{"compound": "MnCsBr3", "space_group": "No. 194", "method": "r2SCAN+U+rVV10 shifted to the HSE06 gap", "n(E ⊥ c) at 589 nm": 1.87, "n (E ∥ c, λ = 589 nm)": 1.89}
{"compound": "Ce3BaK2O8", "space_group": "No. 160", "method": "r2SCAN shifted to the HSE06 gap", "n(E ⊥ c) at 589 nm": 2.00, "n (E ∥ c, λ = 589 nm)": 1.81}
{"compound": "EuCs2I2Cl2", "space_group": "No. 139", "method": "r2SCAN+rVV10 shifted to the HSE06 gap", "n(E ⊥ c) at 589 nm": 1.71, "n (E ∥ c, λ = 589 nm)": 1.73}
{"compound": "C13H9N5O5Zn", "space_group": "No. 15", "method": "r2SCAN+rVV10 shifted to the HSE06 gap", "refractive index (589 nm, 27° from c)": 1.57, "n (E ∥ b, λ = 589 nm)": 1.99, "589 nm refractive index along an indicatrix axis inclined at 23° to a": 2.07}
{"compound": "RuCa2F8", "space_group": "No. 12", "method": "r2SCAN shifted to the HSE06 gap", "n (E ∥ b, λ = 589 nm)": 1.55, "refractive index (589 nm, 40° from c)": 1.58, "589 nm refractive index along an indicatrix axis inclined at 21° to a": 1.63}
{"compound": "AgNiF4", "space_group": "P21/c", "method": "r2SCAN+U shifted to the HSE06 gap", "refractive index (589 nm, 5° from c)": 1.93, "n (E ∥ b, λ = 589 nm)": 2.18, "refractive index at 589 nm for light polarized almost perpendicular to the bc plane": 2.21}
{"compound": "SrRaTe2", "space_group": "No. 166", "method": "r2SCAN+rVV10 shifted to the HSE06 gap", "n(E ⊥ c) at 589 nm": 2.48, "n (E ∥ c, λ = 589 nm)": 2.50}
{"compound": "FeCs3Br5", "space_group": "No. 140", "method": "r2SCAN+U+rVV10 shifted to the HSE06 gap", "n(E ⊥ c) at 589 nm": 1.76, "n (E ∥ c, λ = 589 nm)": 1.75}